Computed values

* K3ScSb2Se6 (space group C2/m): r2SCAN+rVV10 electron effective mass 0.51 m_e
* HfTeH₂ (space group R3m, no. 160): r2SCAN electron effective mass 0.29 m_e
* Rb4Re6S13 (space group C2/c): r2SCAN+rVV10 electron effective mass 1.90 m_e
* CsRbZn2Sb2 (space group P-3m1): r2SCAN+rVV10 electron effective mass 0.41 m_e
* ZrTi2Pt3Si3 (space group P3m1): vdW-DF-C09 electron effective mass 0.46 m_e
* AgPtPS2 (space group Cmc21): r2SCAN electron effective mass 0.33 m_e
* Sc₃Ga₂N₅ (scandium gallium nitride) (space group I4̄m2, no. 119): PBEsol electron effective mass 0.81 m_e
* PdPtSn₂S₆ (palladium platinum tin sulfide) (space group Cm, no. 8): optB88-vdW electron effective mass 0.44 m_e
* NaHgIF2 (space group P21/m): r2SCAN+rVV10 electron effective mass 0.44 m_e
* Cs₂PdH₆ (cesium palladium hydride) (space group Fm3̄m, no. 225): r2SCAN electron effective mass 0.95 m_e
* Au₂CdPbS₄ (gold cadmium lead sulfide) (space group Pmn2₁, no. 31): r2SCAN electron effective mass 0.58 m_e
* strontium dibromide (SrBr₂) (space group R3̄m, no. 166): LDA electron effective mass 0.33 m_e
* CdO (space group P63/mmc): r2SCAN electron effective mass 0.12 m_e [measured: CdO (Fm-3m): electron mass 0.2 m_e (300 K)]
* SrMg(SO₄)₂ (space group R3̄, no. 148): r2SCAN electron effective mass 0.49 m_e
* LaAg₅S₄ (lanthanum silver sulfide) (space group C2/m, no. 12): r2SCAN electron effective mass 0.14 m_e
* CdCrO3 (space group P-1): r2SCAN+U electron effective mass 3.20 m_e
* ZnMnCr₂F₈ (zinc manganese chromium fluoride) (space group C2/m, no. 12): r2SCAN+U electron effective mass 0.59 m_e
* α-MnTe (space group P63/mmc): r2SCAN+rVV10 electron effective mass 0.80 m_e
* rock-salt GeSe (space group Fm-3m): HSE06 + spin-orbit coupling electron effective mass 0.14 m_e
* K3Dy2BiTe6 (space group C2/m): r2SCAN+rVV10 electron effective mass 0.98 m_e
* Ba₄CaTe₅ (barium calcium telluride) (space group R3̄m, no. 166): PBEsol electron effective mass 0.35 m_e
* MnTa₃(PO₄)₆ (space group P1, no. 1): r2SCAN+U electron effective mass 7.00 m_e
* AuBiO₂ (gold bismuth oxide) (space group P2₁/m, no. 11): HSE06+D3(BJ) electron effective mass 0.32 m_e
* SrCu₂F₁₁ (strontium copper fluoride) (space group I4/mcm, no. 140): r2SCAN electron effective mass 3.50 m_e